Calculated properties

Within r²SCAN, Mg8AlSn7As16 (I-4) is found to have a unit cell volume (64 atoms) of 1745 Å³.
2H-Ag was studied in LDA, where its unit-cell volume equals 32.12 Å³ and its number of atoms in the cell equals 2.
LiMgNiSb (F-43m) was studied in r²SCAN, where its cell volume equals 246.6 Å³, its number of atoms in the cell equals 16 and its volume per atom equals 15.41 Å³.
Within GGA-PBEsol, ScI2 (P-3m1) is found to have a unit cell volume of 96.51 Å³ and a number of formula units Z of 1.
SO2 (P1) was studied in rVV10 (remark: doubtful: two programs disagree under rVV10), where its unit cell volume (Z = 2) equals 105.8 Å³.
PdPt (P4/nmm) was studied in PET-OMAD-S (machine-learned potential), where its cell volume equals 118.0 Å³, its number of formula units Z equals 4 and its volume per atom equals 14.75 Å³.
BaMg6Al2 (P4/mmm) was studied in r²SCAN, where its unit cell volume equals 226.5 Å³ and its number of atoms in the cell equals 9.
Within r²SCAN, LaMoS3 (R-3) is found to have a unit-cell volume (hexagonal axes) of 849.3 Å³ and a number of atoms in the cell of 30.
AuAsO4 (I-4) was studied in mBEEF, where its volume of the conventional unit cell (12 atoms) equals 168.4 Å³.
Within r²SCAN, CrTh4O8 (P-4) is found to have a volume of the conventional unit cell of 777.9 Å³, a number of formula units Z of 4 and a volume per atom of 14.96 Å³.
anorpiment (As2S3) was studied in r2SCAN+rVV10, where its volume of the conventional unit cell (20 atoms) equals 493.8 Å³ and its volume per atom equals 24.69 Å³.
Within GFN1-xTB (tight binding), W3TaS6Se2 (P3m1) is found to have a volume of the unit cell of 208.2 Å³ and a number of atoms in the cell of 12.
AlCrCl6 (C2) was studied in r2SCAN+U+rVV10, where its unit cell volume (16 atoms) equals 355.0 Å³.
Within GGA-PBE, NbVN2 (P-6m2) is found to have a conventional cell volume (Z = 1) of 39.21 Å³.
Within GGA-PBE, Ca2TiSnO6 (P4/mmm) is found to have a cell volume V of 127.3 Å³ and a number of atoms in the cell of 10.
β-brass (CuZn) (Pm-3m) was studied in PET-OMat-S (machine-learned potential), where its conventional cell volume equals 25.92 Å³ and its number of atoms in the cell equals 2.
Within PET-OMAD-S (machine-learned potential), MgCdHgS3 (P-4m2) is found to have a cell volume V of 289.5 Å³ and a number of atoms in the cell of 12.
Within GGA-PBEsol, Nb2Ni2GeSi (P4mm) is found to have a cell volume V of 82.07 Å³ and a number of formula units Z of 1.
Pt5ZnAl2 (Cmmm) was studied in r²SCAN, where its unit cell volume (Z = 2) equals 232.0 Å³.
Mg8Au3Sn2 (Cmmm) was studied in PET-MAD-S 1.6 (machine-learned potential), where its cell volume V (Z = 2) equals 581.4 Å³ and its volume per atom equals 22.36 Å³.
Within GGA-PBE, W3MoO12 (Pmmm) is found to have a conventional cell volume (16 atoms) of 223.7 Å³.
Fe4Al3B2 (P4/mmm) was studied in r²SCAN, where its volume of the unit cell equals 181.1 Å³ and its number of formula units Z equals 2.
Ga3AlN4 (Pmn2_1) was studied in HSE06, where its volume of the conventional unit cell equals 177.9 Å³, its number of formula units Z equals 2 and its volume per atom equals 11.12 Å³.
Within HSEsol, Hf5Ta3V4 (I4mm) is found to have a volume of the unit cell of 429.0 Å³, a number of formula units Z of 2 and a volume per atom of 17.88 Å³.